Calculated properties

compound, symmetry, system, method, remark, result
tetragonal CoLaGe, No. 129, -, r2SCAN, -, bulk modulus 62 GPa
HfTaZnGa4Si, Pmm2, spin-orbit: if heavy, "the Boltzmann equation for a metal (r2SCAN, scaled by Ziman's formula, with PBEsol's spin-orbit correction)", -, "phonon-limited resistivity at 77 K by Ziman's formula in r2SCAN, with any correction for spin-orbit coupling 2.17 μΩ cm"
orthorhombic BiGaCa2Sb, No. 59, -, r2SCAN+rVV10, -, "band centre from the Fermi level (filled shells, Bi 6p) -2.96 eV; electrons per atom (filled shells, Sb 5s) 1.7; band centre from the Fermi level (filled shells, Sb 5s) -9.30 eV; electrons per atom (filled shells, Sb 5p) 4.3; band centre from the Fermi level (filled shells, Sb 5p) -2.40 eV"
rhombohedral AlFe4VSi2, No. 166, 300 K, r2SCAN, -, cubic forces at classical thermal displacements percent of harmonic 10; four phonon percent of heat carrying phonons scattering 6; tunnelling percent of conductivity 0.00
trigonal Al2NbZr3C2, No. 156, (0001)-plane biaxial strain: +1%, LDA, -, density of states within about 0.2 eV of the Fermi level 0.389 states/eV per atom
monoclinic GaSr2GeN, No. 11, "Mg substituting for Ga, at the defect's most favorable μ limit", r2SCAN with HSE06 band edges, further charges may be stable, formation energy with Fermi level at valence band top (charge -1) 0.97 eV
hexagonal Nb4RuS8, No. 194, -, r2SCAN, -, elastic constant (C11) 223 GPa; elastic constant (C12) 65.6 GPa; elastic constant (C13) 47.1 GPa; elastic constant (C33) 178 GPa; elastic constant (C44) 68.5 GPa
NaBeBi, P63/mmc, -, PET-OMat-S+D3(BJ) (machine-learned potential), -, lowest optical phonon at the zone centre (negative if imaginary) 39.51 cm⁻¹; mean lattice thermal conductivity at 300 K 5.189 W/(m K); lattice thermal conductivity across the c axis at 300 K 7.113 W/(m K); lattice thermal conductivity along the c axis at 300 K 1.342 W/(m K); mean lattice thermal conductivity at 300 K with a single isotope of each element 5.189 W/(m K)
cubic SrZrO3(110)/tetragonal AlInAs2(100) [zincblende (110)] heterojunction, -, -, r2SCAN+rVV10 with HSE06 band edges, -, valence offset (film less substrate) -3.38 eV; conduction offset (film less substrate) 0.0697 eV
ZnInAsSe, R3m, -, TM, doubtful: the cell isn't fully relaxed, mean electron effective mass 0.05 m_e
monoclinic Sn2Au3Rb2, No. 14, -, r2SCAN, -, mean Bader basin volume (Rb) 31.7 Å³; mean Bader basin volume (Au) 39.0 Å³; mean Bader basin volume (Sn) 28.0 Å³
hexagonal NiS, No. 176, -, r2SCAN, -, interband ε2 (3 eV) 4.5; interband ε2 (5 eV) 1.7
tetragonal Pd9Zr2Ca, No. 123, "neutral missing Zr atom, calculated in a cell of 24 atoms", r2SCAN+SOC, -, density of states within about 0.4 eV of the Fermi level 0.665 states/eV per atom
orthorhombic InBaRb2Sb2, No. 26, -, r2SCAN+rVV10, -, states at the Fermi level per eV per atom of its element (Ba 5d) 0.16; states at the Fermi level per eV per atom of its element (In 5s) 0.23; states at the Fermi level per eV per atom of its element (In 5p) 0.25; states at the Fermi level per eV per atom of its element (Sb 5s) 0.023; states at the Fermi level per eV per atom of its element (Sb 5p) 0.32
orthorhombic CuTl2Cl3F, No. 71, -, r2SCAN+U, -, mean Bader basin volume (Tl) 30.9 Å³; mean Bader basin volume (Cu) 10.0 Å³; mean Bader basin volume (Cl) 27.8 Å³; mean Bader basin volume (F) 13.7 Å³
cubic La(111) with a rhombohedral Y2C(0001) overlayer, -, -, r2SCAN+rVV10, -, work of separation 1.79 J/m²; shortest distance across 3.97 Å; contact potential 0.547 eV
tetragonal In3Lu5O, No. 140, -, r2SCAN, -, interband ε2 (0.5 eV) 26; interband ε2 (0.75 eV) 39; interband ε2 (1 eV) 43; interband ε2 (1.25 eV) 44; interband ε2 (1.5 eV) 28; interband ε2 (2 eV) 17
tetragonal PtRuY2, No. 123, "(102) slab, top layer PtRuY2, then PtRuY2", r2SCAN, -, surface energy 1.53 J/m2
C8H7BrO2, P-1, at 4 GPa, r2SCAN+D3(BJ), -, theoretical band gap 2.25 eV
FeMo6Se8, P1, -, r2SCAN, -, mean Bader basin volume (Fe) 12.9 Å³; mean Bader basin volume (Mo) 14.0 Å³; mean Bader basin volume (Se) 27.8 Å³
monoclinic Mo2Zn3O9, No. 11, "H in an interstitial position, at the defect's most favorable μ limit", r2SCAN with HSE06 band edges, -, formation energy with Fermi level at valence band top (charge +1) -1.67 eV; formation energy with Fermi level at valence band top (charge 0) 1.72 eV; formation energy with Fermi level at valence band top (charge -1) 5.37 eV; formation energy with Fermi level at valence band top (charge -2) 10.28 eV
orthorhombic CdHg2Te2Se, No. 36, holes in the valence band, HSE06+SOC, -, Seebeck coefficient at 900 K (doping 1e+18 per cm³) -124 μV/K; Seebeck coefficient at 900 K (doping 1e+19 per cm³) 189 μV/K; Seebeck coefficient at 900 K (doping 1e+20 per cm³) 225 μV/K; Seebeck coefficient at 900 K (doping 1e+21 per cm³) 77 μV/K
tetragonal V3B2, No. 127, (201) slab, r2SCAN, -, surface energy 3.49 J/m2
half-Heusler PtTmSb, -, "O substituting for Sb, at the defect's most favorable μ limit", r2SCAN with HSE06 band edges, -, formation energy with Fermi level at valence band top (charge +1) 4.93 eV; formation energy with Fermi level at valence band top (charge 0) 4.51 eV; formation energy with Fermi level at valence band top (charge -1) 4.53 eV; formation energy with Fermi level at valence band top (charge -2) 5.34 eV; formation energy with Fermi level at valence band top (charge -3) 6.41 eV
SrB2PtO6, R-3, "+3% biaxial strain in the (11-20) plane, other dimensions held", HSE06+BSE, -, energy of the lowest bright exciton 3.366 eV
tetragonal Al2Ga2La, No. 129, -, r2SCAN, -, mean Bader basin volume (La) 23.6 Å³; mean Bader basin volume (Ga) 26.8 Å³; mean Bader basin volume (Al) 12.8 Å³
monoclinic SnBa4C3, No. 12, -, HSE06, -, theoretical least direct gap 0.56 eV
rhombohedral PuTh3Ca4N8, No. 166, -, r2SCAN, -, site moments (Pu) 3.70 μB
monoclinic Sn3MgBa2, No. 8, -, r2SCAN, -, reflectance (450 nm) 47 %; reflectance (550 nm) 46 %; reflectance (633 nm) 44 %; reflectance (650 nm) 43 %
monoclinic Sn2OS3, No. 12, -, r2SCAN+rVV10, -, formation energy -0.81 eV/atom
"cubic GaN(110)/tetragonal Ba2PbO4(110) heterojunction, lattice match 2", -, -, r2SCAN+rVV10 with HSE06 band edges, -, valence offset (film less substrate) 1.35 eV; conduction offset (film less substrate) 1.94 eV
LiCa4B3N6, Im-3m, on the lattice of LiSr4B3N6, r2SCAN, -, theoretical band gap 2.30 eV